Simulation summary

Q: What does r2SCAN+rVV10 give for NbO(AsO4) in P4/n, No. 85?
A: The unit cell volume is 171.9 Å³ and the number of formula units Z is 2.

Q: What does BEEF-vdW give for TiWSSe3 in P3m1, No. 156?
A: The unit cell volume is 132.4 Å³ and the number of atoms in the cell is 6.

Task: estimate the r2SCAN+rVV10 result for SiSn in Cm.
Answer: unit cell volume 532.7 Å³ and number of atoms in the cell 20

Task: estimate the PET-OMat-S (machine-learned potential) result for MoFe2Al in Fm-3m (remark: not the ground state).
Answer: unit cell volume (Z = 4) 199.5 Å³

Task: estimate the PET-OMAD-S+D3(BJ) (machine-learned potential) result for Mg3HfTi2N6 in C2/m.
Answer: unit cell volume 237.7 Å³, number of formula units Z 2 and volume per atom 9.904 Å³

Task: estimate the r2SCAN+rVV10 result for Ag2HgAuI6 in P1, No. 1.
Answer: unit cell volume 348.4 Å³ and number of formula units Z 1

Task: estimate the rev-vdW-DF2 result for In2PAs in Pmn21.
Answer: unit cell volume 224.3 Å³ and number of formula units Z 2

Task: estimate the DFT-LDA result for W3Ir in Pm-3n, No. 223.
Answer: unit cell volume 120.2 Å³ and number of formula units Z 2